Calculated properties

Calculations on mobile holes (h⁺) in ZnIr2S4 (No. 227) with r2SCAN+SOC (remark: The undoped crystal's own electrons and holes change the coefficient by 10 μV/K or more up to 10¹⁸ per cm³ at 900 K, and the second set's often at heavier doping and lower temperature too. Those values hang on the gap, and on giving electrons and holes the same relaxation time. r2SCAN usually makes a gap too narrow. HSE06 gives these bands a gap of 2.13 eV) yield a Seebeck coefficient at 900 K (doping 1e+18 per cm³) of 606 μV/K, a Seebeck coefficient at 900 K (doping 1e+19 per cm³) of 620 μV/K, a Seebeck coefficient at 900 K (doping 1e+20 per cm³) of 424 μV/K and a Seebeck coefficient at 900 K (doping 1e+21 per cm³) of 223 μV/K.
With r2SCAN+U, we obtain for FeVMoO7 (P-1) an electrons per atom (filled shells, Fe 3d) of 5.5, a band centre from the valence band top (filled shells, Fe 3d) of -5.53 eV, an electrons per atom (filled shells, V 3d) of 2.9, a band centre from the valence band top (filled shells, V 3d) of -3.12 eV, an electrons per atom (filled shells, Mo 4d) of 3.4 and a band centre from the valence band top (filled shells, Mo 4d) of -3.74 eV.
With DFT (r2SCAN), we obtain for Ni2Zn (No. 164) a nearest neighbours (Ni–Zn) of 2.40 Å and a nearest neighbours (Ni–Ni) of 2.44 Å.
Calculations on Ti3Co2In (No. 123) with DFT (r2SCAN) yield an interband ε2 (3 eV) of 23 and an interband ε2 (5 eV) of 11.
With r2SCAN+rVV10, we obtain for non-crystalline Se95Si5 (remark: a learned potential made the glass) an electronic dielectric constant of 7.01 and a static dielectric constant of 8.46.
With DFT (r2SCAN), we obtain for Ho2Si2O7 (Pnma) (remark: 4f levels left out) an energy above hull of 8 meV/atom and a density of 6.00 g/cm³. Experiment gives Ho2Si2O7 (type E (orthorhombic)) a density of 5.69 g/cm³ (powder, 293 K, pycnometer).
With DFT (r2SCAN), we obtain for LaAgIn (No. 189) a colour CIELAB (L*) of 81, a colour CIELAB (a*) of -1, a colour CIELAB (b*) of 8 and a colour CIELAB (C*) of 8.
Calculations on Sc2ZrPdO (No. 123) with DFT (r2SCAN) yield an electrons per atom (filled shells, O 2p) of 4.9 and a band centre from the Fermi level (filled shells, O 2p) of -7.26 eV.
With DFT-PBEsol, we obtain for ZrTiIr6 (No. 225) (-1.6% strain applied along the [001] axis) a density of states within about 0.2 eV of the Fermi level of 0.712 states/eV per atom, an energy relative to the unstrained cell of 3.327 meV/atom and a uniaxial stress, positive in tension of -4.709 GPa.
With r2SCAN+rVV10, we obtain for AuTe2F(001) surface (No. 8) (top layer Te, then F) a work function of 4.43 eV.
With HSE06+SOC, we obtain for electrons in InOCl (Pmmn) a Seebeck coefficient at 900 K (doping 1e+18 per cm³) of -502 μV/K, a Seebeck coefficient at 900 K (doping 1e+19 per cm³) of -306 μV/K and a Seebeck coefficient at 900 K (doping 1e+20 per cm³) of -132 μV/K.
Calculations on SrAuIn2Ge (I4mm) with DFT (r2SCAN) yield a phonon energy below which half of the resistivity at 77 K lies of 7.6 meV.
With DFT (r2SCAN), we obtain for Ce3MnGaS7 (No. 173) a nearest neighbours (Ga–S) of 2.24 Å, a nearest neighbours (Mn–S) of 2.55 Å and a nearest neighbours (Ce–S) of 2.85 Å.
With r2SCAN+rVV10 with HSE06 band edges, we obtain for a Cl-for-O substitution (Cl_O) in BiO(NO3) (No. 54) (equilibrated with the material's decomposition phases, lattice site 4c (0, 0.51, 0.25)) (remark: further charges may be stable) a formation energy with Fermi level at valence band top (charge +1) of 0.97 eV, a formation energy with Fermi level at valence band top (charge 0) of 3.17 eV and a formation energy with Fermi level at valence band top (charge -1) of 5.29 eV.
With r2SCAN+rVV10 with HSE06 band edges, we obtain for rhombohedral In5Cl9(10-11) covered by hexagonal Tl(0001) (remark: this method failed a lab check: a barrier's change between two metals on one substrate) an electron barrier of 0.364 eV and a hole barrier of 3.32 eV.
Calculations on Zr2Ni2InSb (No. 122) with DFT (r2SCAN) yield a hole mass (in the ab plane) of 1.1 m_e and a hole mass (along c) of 2.2 m_e.
Calculations on CaZnTeO5 (No. 15) with DFT (r2SCAN) yield a nearest neighbours (Te–O) of 1.89 Å, a nearest neighbours (Zn–O) of 1.92 Å and a nearest neighbours (Ca–O) of 2.40 Å.
With DFT (r2SCAN), we obtain for Mg3CdO4 (No. 31) an energy above hull of 106 meV/atom, a cohesive energy of 4.63 eV/atom and a density of 4.04 g/cm³.
Calculations on USbS (No. 129) with DFT (r2SCAN) yield a density of states within about 0.2 eV of the Fermi level of 0.582 states/eV per atom, a spin polarisation near the Fermi level of 74.71 % and a largest spin moment on one atom of 2.542 μB.
Calculations on In3Ga2P4As (Imm2) (-1.5% biaxial strain in the (001) plane) with DFT-PBEsol yield a lowest optical phonon at the zone centre (negative if imaginary) of 47.44 cm⁻¹.
With PBEsol+DMFT at 600 K, we obtain for copper metaborate CuB2O4 (double counting: following, bands: pbesol, kelvin: 600) a magnetic ions' share of the states at the poorer edge of the gap by DMFT, taken as 0 if there is no gap or a wide band sets it of 35 %.
With r2SCAN+rVV10, we obtain for Fdd2 Sr3P4(010) on Pnma GeSe(100) a work of separation of 0.64 J/m², a shortest distance across of 2.49 Å and an interface dipole of -1.29 eV.
Calculations on CuCr3(PO4)4 (Pm) with r2SCAN+U yield a mean on site force constant (Cu) of 226 N/m, a mean on site force constant (Cr) of 346 N/m, a mean on site force constant (P) of 926 N/m and a mean on site force constant (O) of 346 N/m.
With r2SCAN with HSE06 band edges, we obtain for a Sb-on-Zn antisite (Sb_Zn) in schafarzikite-type ZnSb2O4 (at the allowed chemical potentials that minimize its formation energy) a formation energy with Fermi level in mid gap of 1.00 eV.